{"compound": "Sc3IrB7", "space_group": "Cmcm", "method": "anisotropic Eliashberg theory in r2SCAN", "anisotropic Migdal–Eliashberg critical temperature T_c calculated with r²SCAN [K]": 0.0}
{"compound": "Hf2Nb2In", "space_group": "P4/nmm", "method": "anisotropic Eliashberg theory in r2SCAN", "anisotropic Migdal–Eliashberg critical temperature T_c calculated with r²SCAN [K]": 9.2}
{"compound": "Hf3CSb", "space_group": "Cmcm", "method": "anisotropic Eliashberg theory in r2SCAN", "anisotropic Migdal–Eliashberg critical temperature T_c calculated with r²SCAN [K]": 0.2}
{"compound": "Ti4Ta2C5", "space_group": "C2/m", "method": "anisotropic Eliashberg theory in r2SCAN", "anisotropic Migdal–Eliashberg critical temperature T_c calculated with r²SCAN [K]": 0.0}